Calculated properties

We ran r2SCAN+rVV10 on WO(P2O7) (Pnma) and found that its hull distance is 14 meV/atom, its cohesive energy (E$_{coh}$) is 5.76 eV/atom, its crystallographic density D$_{x}$ is 4.43 g cm⁻³ and its ΔH$_{f}$ (incl. SOC) is -2.274 eV/atom. When alpha-SnO (T = 300 K) is calculated with r2SCAN+rVV10, the κ-weighted median phonon group velocity for transport along the least conductive direction is 1.4 km/s. When ZnMgCs$_{2}$Sb$_{2}$ (Ibam) is calculated with r2SCAN+rVV10, the Cs 5p PDOS per atom integrated over occupied states is 6.0, the Cs 5p-band center vs. VBM (occupied states) is -9.81 eV, the Zn 3d PDOS per atom integrated over occupied states is 10, the Zn 3d-band center vs. VBM (occupied states) is -7.00 eV, the Sb 5s PDOS per atom integrated over occupied states is 1.8 and the Sb 5s-band center vs. VBM (occupied states) is -8.70 eV. We ran r2SCAN+D3(BJ) on C$_{32}$H$_{22}$Br$_{2}$O$_{2}$ (P$\bar{1}$) (remark: without LO-TO splitting) and found that its ω$_{max}$(Γ) is 3205 1/cm. When Li2GeSe3 (Imm2) is calculated with PET-OMat-S (machine-learned potential), the VRH shear modulus G is 10.84 GPa, the E$_{VRH}$ is 28.83 GPa, the Poisson's ratio (Voigt–Reuss–Hill average) is 0.330, the longitudinal acoustic velocity (polycrystalline average) is 3.402 km/s, the polycrystalline transverse sound velocity is 1.714 km/s and the Debye temperature Θ$_{D}$ from the average sound velocity is 197.6 K. When a sheet of HMnCl3 (P-1) (1 layer) is calculated with r2SCAN+rVV10 (remark: not the ground state), the cleaving energy is 0.14 J/m^2. When a randomly substituted solid solution of Ge$_{0.622}$Zn$_{0.378}$Te (R3m) is calculated with r2SCAN+rVV10 (remark: The semilocal gap was 0.06 eV narrower at other k-points than at the end members' valleys, so the gap is too wide by about that), the ΔE$_{mix}$ is 5.9 meV/atom, the Ω (regular solution model) is 0.050 eV per shared site, the crystallographic density D$_{x}$ is 5.91 g cm⁻³ and the relative excess volume V^E/V$_{Vegard}$ is -2.3 %. We ran r2SCAN+U on Fe$_{2}$LaBa$_{2}$O$_{7}$ (I4/mmm) and found that its Fe 3d PDOS per atom integrated over occupied states is 5.6, its band center ε_3d − E$_{F}$ of occupied Fe states is -6.39 eV, its O 2p PDOS per atom integrated over occupied states is 5.1 and its band center ε_2p − E$_{F}$ of occupied O states is -2.88 eV. When monolayer PtTe2 on NiAl(110) is calculated with r2SCAN+rVV10, the W$_{ad}$ (unrelaxed) is 1.08 J/m^2, the interfacial spacing is 2.55 angstrom, the work function Φ of the contact is 4.91 eV and the vacuum-level shift ΔE$_{vac}$ upon sheet adsorption is -0.308 eV. We ran r2SCAN meta-GGA on Al$_{3}$Ga$_{2}$InN$_{6}$ (P3m1) and found that its minimum optical phonon frequency ω$_{min}$ at the Γ point (imaginary modes negative) is 70.51 1/cm, its directionally averaged lattice thermal conductivity κ$_{L}$ at 300 K is 99.14 W/m·K, its κ$_{ph}$(300 K) perpendicular to the c axis is 126.1 W/m·K and its mean κ$_{lat}$ of the monoisotopic crystal at T = 300 K is 102.8 W/m·K. When Bi3CuO6 (P2/m) is calculated with r2SCAN shifted to the HSE06 gap, the calculated absorption onset energy minus bandgap is 0.11 eV, the direct absorption onset at α = 10 μm⁻¹ is 1.69 eV, the absorption coefficient at 589 nm from direct transitions is 13 per μm and the ideal PCE at 0.5 μm absorber thickness (direct transitions only) is 27.9 %. When C2N2O6Se2 (C2/c) (on the lattice of C2N2O6S2) is calculated with r2SCAN+D3(BJ) (remark: doubtful), the harmonic mean of the directional hole effective masses is 3.198 mₑ. We ran r2SCAN+rVV10 on ZrLa$_{4}$N$_{4}$ (R$\bar{3}$m) and found that its hull distance is 57 meV/atom, its cohesive energy (E$_{coh}$) is 6.16 eV/atom and its crystallographic density D$_{x}$ is 6.90 g cm⁻³. We ran DFT (PBEsol) on Ta3W2Mo3 (Immm) and found that its volume is 16.2 A^3/atom. We ran r2SCAN meta-GGA on Sr6MgAl (I4/mmm) and found that its electric field gradient V$_{zz}$ at Mg is -0.38 ×10²¹ V/m², its Mg quadrupolar asymmetry parameter η$_{Q}$ is 0.00, its abs(C$_{Q}$) for Mg is 1.83 MHz, its highest NQR transition frequency for Mg is 0.550 MHz, its electric field gradient V$_{zz}$ at Al is 0.38 ×10²¹ V/m² and its Al quadrupolar asymmetry parameter η$_{Q}$ is 0.00. When AlTa$_{2}$Ti (P4/mmm) is calculated with r2SCAN meta-GGA, the real part of the relative permittivity at 633 nm is -2.8 and the Im(ε) at 633 nm is 29.